First-principles data

1. defect chalcopyrite CdIn2Te4 (I-4): HSE06 with spin-orbit coupling theoretical electronic band gap 1.36 eV; vs experiment: band gap 1.15 eV (indirect)